DFT-r2SCAN predicts that CaGeS2 (Pmc2_1) has an isochoric heat capacity (50 K) of 24.4 J/(mol K), an isochoric heat capacity (100 K) of 58.4 J/(mol K), an isochoric heat capacity (200 K) of 84.8 J/(mol K), an isochoric heat capacity (298 K) of 92.4 J/(mol K), an isochoric heat capacity (600 K) of 98.0 J/(mol K) and an isochoric heat capacity (1000 K) of 99.2 J/(mol K).
DFT-r2SCAN predicts that AlScCO (R-3m) has a vibrational entropy (50 K) of 2.0 J/(mol K), a vibrational entropy (100 K) of 9.2 J/(mol K), a vibrational entropy (200 K) of 33.2 J/(mol K), a vibrational entropy (298 K) of 58.0 J/(mol K), a vibrational entropy (600 K) of 115.2 J/(mol K) and a vibrational entropy (1000 K) of 163.2 J/(mol K).